DFT results

β-silicon nitride (space group P63/m, hexagonal), Ti-Si pair (Ti_{Si}–Si_{N}) by HSE06 → metastable transition level above valence band (0/-1) 4.03 eV, metastable transition level below conduction band (0/-1) 1.75 eV, metastable transition level above valence band (-1/-2) 4.02 eV, metastable transition level below conduction band (-1/-2) 1.75 eV